Computed values

Calculations on Ni55Ta20Si15Al10 glass with r2SCAN (remark: a learned potential made the glass; this method failed its lab check) yield a total thermal conductivity at 300 K of 4.37 W/(m K), an electronic thermal conductivity at 300 K of 3.80 W/(m K) and a vibrational thermal conductivity at 300 K of 0.57 W/(m K).